First-principles data

niobium rhodium germanide (NbRhGe) (F-43m, No. 216), electron carriers by HSE06 + SOC → Seebeck coefficient at 300 K and a carrier concentration of 1e+18 cm⁻³ -429 μV/K, Seebeck coefficient at 300 K and a carrier concentration of 1e+19 cm⁻³ -237 μV/K, Seebeck coefficient at 300 K and a carrier concentration of 1e+20 cm⁻³ -84 μV/K, Seebeck coefficient at 300 K and a carrier concentration of 1e+21 cm⁻³ -23 μV/K